r²SCAN+SOC predicts that C4H3O2N2I in P21 has a r2SCAN gap with the coupling of 3.21 eV.

r²SCAN+SOC predicts that BaO2 in C2/c has a r2SCAN gap with the coupling of 3.89 eV.